Calculated properties

compound	symmetry	functional	unit cell volume [Å³]	number of formula units Z
monoclinic potassium vanadium oxide (KV<sub>2</sub>O<sub>4</sub>)	C2/m, No. 12	r2SCAN	187.0	2